Calculated properties

Ag3Ir5S9 (space group C2/m) was studied in hybrid DFT (HSE06), where its total magnetic moment equals 0.00 μB/formula unit. Within DFT-PBEsol, NbO (space group Pm-3m) is found to have a total magnetization per formula unit of 0.00 μB. VFe (space group Pm-3m) was studied in DFT (r2SCAN), where its total spin moment per formula unit equals 0.81 μB. Within RPBE, Fe2TiO4 (space group Imma) is found to have a total spin moment of 0.00 μB/formula unit. Tl2Ga2Se3S (space group Fmm2) was studied in DFT (r2SCAN), where its total magnetic moment per formula unit equals 0.00 μB. Within r2SCAN+rVV10, CaPbTe2 (space group Fd-3m) is found to have a magnetic moment of 0.00 μB/formula unit. CaCo4O8 (space group R-3m) was studied in DFT-PBE (remark: another spin order may be lower), where its magnetic moment per formula unit equals 2.00 μB. Within r2SCAN+D4, 2H-WSeS is found to have a total spin moment of 0.00 μB per formula unit.